Calculated properties

In7AlAs8 [F-43m] was studied in DFT-r2SCAN, where its volume of the conventional unit cell equals 1774 Å³ and its number of formula units Z equals 4.
Within DFT-PBE, Ni2ZnAl [Fm-3m] is found to have a volume of the unit cell of 193.4 Å³ and a number of atoms in the cell of 16.
Within DFT-PBEsol, NiCuAl2 [P4mm] is found to have a unit cell volume of 50.88 Å³ and a number of atoms in the cell of 4.
Cs2AgInCl6 double perovskite [Fm-3m] was studied in PET-OMAD-S (machine-learned potential), where its unit cell volume (Z = 4) equals 1119 Å³.
Within MACE-MPA-0+D3(BJ) (machine-learned potential), LuSeH [P-6m2] is found to have a conventional cell volume (3 atoms) of 45.29 Å³ and a volume per atom of 15.10 Å³.
Within DFT-r2SCAN, MgZnS2 [P-4m2] is found to have a conventional cell volume of 84.40 Å³ and a number of formula units Z of 1.
Within DFT-PBE, InAuPdCu [P3m1] is found to have a cell volume (4 atoms) of 78.51 Å³.
Tl2Te5 [I4/m] was studied in DFT-PBE, where its unit cell volume (Z = 2) equals 525.7 Å³ and its volume per atom equals 37.55 Å³.
Within DFT-HSE06, Al10As8BiP [P-4] is found to have a unit cell volume of 467.3 Å³ and a number of atoms in the cell of 20.
Within r²SCAN+U, CrP2O6 [C2] is found to have a volume of the conventional unit cell of 299.9 Å³, a number of formula units Z of 2 and a volume per atom of 16.66 Å³.
FePd6Cu [P4/mmm] was studied in EAM (force field), where its volume of the conventional unit cell (Z = 1) equals 112.6 Å³ and its volume per atom equals 14.07 Å³.
h-ScN [P6_3/mmc] was studied in DFT-PBEsol, where its unit cell volume equals 52.56 Å³, its number of formula units Z equals 2 and its volume per atom equals 13.14 Å³.
Within DFT-r2SCAN, Hf3Al5 [Pmmm] is found to have a cell volume of 142.6 Å³, a number of atoms in the cell of 8 and a volume per atom of 17.82 Å³.
Within DFT-r2SCAN, Sc2TiGeC [P4/mmm] is found to have a cell volume V of 81.39 Å³ and a number of formula units Z of 1.
Zn6N [P-31m] was studied in DFT-PBEsol, where its volume of the unit cell (Z = 1) equals 95.66 Å³.
Cu2CdSnS4 [C2] was studied in rev-vdW-DF2, where its conventional cell volume (Z = 4) equals 577.0 Å³.
Within rev-vdW-DF2, HfIrAu2 [P4/mmm] is found to have a unit-cell volume (4 atoms) of 68.04 Å³.
Within HSE12, LaNi2Si [Pmmn] is found to have a unit-cell volume (8 atoms) of 138.4 Å³.
Within DFT-PBEsol, MgLaZn2In [F222] is found to have a unit-cell volume (Z = 4) of 436.9 Å³.
Within SevenNet-l3i5 (machine-learned potential), Ba2HfPbO6 [P4/mmm] is found to have a unit cell volume of 156.3 Å³, a number of formula units Z of 1 and a volume per atom of 15.63 Å³.
Within DFT-r2SCAN, Rh4CdZn4 [I4mm] is found to have a unit cell volume of 253.6 Å³ and a number of formula units Z of 2.
Within MACE-MPA-0 (machine-learned potential), RhPt2Sn [P4/mmm] is found to have a volume of the conventional unit cell of 64.96 Å³, a number of atoms in the cell of 4 and a volume per atom of 16.24 Å³.
K2CaGe2Te2O12 [P-3] was studied in HSE06+D3, where its unit-cell volume equals 252.3 Å³, its number of atoms in the cell equals 19 and its volume per atom equals 13.28 Å³.
Within DFT-PBEsol, Tl2SnF6 [Fm-3m] is found to have a volume of the unit cell of 643.4 Å³, a number of atoms in the cell of 36 and a volume per atom of 17.87 Å³.
Ti5Mo5Ge2B4 [Cm] was studied in DFT-r2SCAN, where its cell volume V equals 417.0 Å³ and its number of atoms in the cell equals 32.
ZrIrSn [P-62c] was studied in DFT-HSE06, where its conventional cell volume equals 341.8 Å³ and its number of atoms in the cell equals 18.
Within DFT-r2SCAN, Ag2CaSiTe4 [I-42m] is found to have a unit-cell volume of 528.9 Å³ and a number of atoms in the cell of 16.
Within DFT (LDA), C22H12Se4 [P-1] is found to have a volume of the conventional unit cell of 810.3 Å³ and a number of atoms in the cell of 76.
Within vdW-DF2, K2HgSe [Fm-3m] is found to have a unit cell volume of 538.3 Å³ and a number of atoms in the cell of 16.
Within GFN1-xTB (tight binding), 2H-NbS2 (remark: doubtful: it relaxed to a cell whose proportions differ from the given one's by over 8%) is found to have a cell volume V (6 atoms) of 97.49 Å³.
BeCu2GeSe4 [I-42m] was studied in DFT-r2SCAN, where its unit cell volume (16 atoms) equals 324.9 Å³ and its volume per atom equals 20.31 Å³.
Within PET-MAD-S 1.6 (machine-learned potential), KSn3P3 [Pnma] is found to have a cell volume V (28 atoms) of 819.5 Å³.